monoclinic Ag2 Cr3 Nb1 S8 [P2/m, No. 10]; r2SCAN shifted to the HSE06 gap; calculated optical absorption onset relative to E<sub>g</sub>: 0.22 eV; photon energy at which the direct absorption coefficient reaches 10 μm⁻¹: 1.33 eV; direct absorption coefficient at 589 nm: 30 per μm; ideal solar conversion efficiency of a 0.5 micron thick PV cell without phonon-assisted absorption: 24.8 %
Tl2MnIn2Cl6 [C2/m]; r2SCAN+U+rVV10 shifted to the HSE06 gap; calculated optical absorption onset relative to E<sub>g</sub>: 0.48 eV; photon energy at which the direct absorption coefficient reaches 10 μm⁻¹: 3.65 eV; direct absorption coefficient at 589 nm: 0.00 per μm; ideal solar conversion efficiency of a 0.5 micron thick PV cell without phonon-assisted absorption: 4.0 %